Simulation summary

α-V2CoO6 was studied in r2SCAN+U+rVV10, where its cell volume (Z = 2) equals 194.2 Å³ and its volume per atom equals 10.79 Å³.

Within HSE, KScS2 (space group P-3m1) is found to have a cell volume (4 atoms) of 93.23 Å³ and a volume per atom of 23.31 Å³.

PdTiS2 (space group P-6m2) was studied in GGA-PBEsol, where its unit cell volume equals 68.51 Å³, its number of formula units Z equals 1 and its volume per atom equals 17.13 Å³.

Within GGA-PBEsol, SnGeSi2N4 (space group I-4) is found to have a volume of the unit cell of 201.1 Å³ and a number of atoms in the cell of 16.

wurtzite CdS (space group P63mc) was studied in DFT-LDA, where its unit-cell volume (Z = 2) equals 96.30 Å³.

ZnYON (space group P3m1) was studied in r²SCAN, where its conventional cell volume (Z = 1) equals 53.44 Å³ and its volume per atom equals 13.36 Å³.

Ca3SrO4 (space group Pm-3m) was studied in HSEsol, where its unit cell volume (8 atoms) equals 114.5 Å³ and its volume per atom equals 14.31 Å³.

Within GGA-PBE, RuMgP2 (space group R3m) is found to have a cell volume (hexagonal axes, Z = 3) of 249.9 Å³.

Within r²SCAN, Ru4NbTaTi2 (space group P4/mmm) is found to have a unit cell volume (8 atoms) of 121.1 Å³.

AlScMgO4 (space group R3m) was studied in GGA-PBEsol, where its cell volume (hexagonal axes) equals 237.0 Å³ and its number of atoms in the cell equals 21.

Be4IBrF6 (space group Cm) was studied in r²SCAN, where its unit cell volume equals 437.8 Å³ and its number of atoms in the cell equals 24.

Within GGA-PBEsol, Ni3Mo2NbTi6 (space group Cmmm) (remark: doubtful: it relaxed to a cell whose proportions differ from the given one's by over 8%) is found to have a volume of the unit cell (Z = 2) of 347.1 Å³ and a volume per atom of 14.46 Å³.

In2Cs2As2O (space group C2/m) was studied in MACE-MPA-0 (machine-learned potential), where its volume of the conventional unit cell (14 atoms) equals 428.8 Å³ and its volume per atom equals 30.63 Å³.

Within SevenNet-l3i5 (machine-learned potential), Sn2Si2CGe3 (space group Amm2) (remark: doubtful: it relaxed to a cell whose proportions differ from the given one's by over 8%) is found to have a volume of the unit cell of 352.4 Å³ and a number of formula units Z of 2.

Within r2SCAN+rVV10, WCuAgTe4 (space group I222) is found to have a unit-cell volume of 413.1 Å³, a number of formula units Z of 2 and a volume per atom of 29.51 Å³.

Al2Cu2NiIrMo2 (space group P-4m2) was studied in PET-OMat-S (machine-learned potential) (remark: doubtful: it relaxed to a cell whose proportions differ from the given one's by over 8%), where its conventional cell volume equals 109.5 Å³ and its number of atoms in the cell equals 8.

full-Heusler InTiNi2 was studied in r²SCAN, where its volume of the unit cell (16 atoms) equals 223.2 Å³.

Within HSE, Rh (space group I4/mmm) is found to have a conventional cell volume of 27.73 Å³ and a number of atoms in the cell of 2.

Y3Th3O4Te10 (space group Amm2) was studied in r2SCAN+rVV10, where its cell volume V equals 986.8 Å³ and its number of formula units Z equals 2.

Within HSE, MgAu6In (space group P-6m2) is found to have a volume of the unit cell of 143.1 Å³ and a number of atoms in the cell of 8.

Within r²SCAN, Zn7HgS6Se2 (space group P3m1) is found to have a unit-cell volume of 337.1 Å³, a number of atoms in the cell of 16 and a volume per atom of 21.07 Å³.

Pb2SbBr (space group P4/mmm) was studied in GGA-PBE, where its cell volume V equals 135.3 Å³ and its number of atoms in the cell equals 4.

GaB5N4P2 (space group Amm2) was studied in MACE-MPA-0+D3(BJ) (machine-learned potential) (remark: doubtful: it relaxed to a cell whose proportions differ from the given one's by over 8%), where its volume of the unit cell (24 atoms) equals 288.6 Å³.

Within HSE, HfCu3Se4 (space group P-43m) is found to have a unit cell volume of 193.6 Å³, a number of formula units Z of 1 and a volume per atom of 24.20 Å³.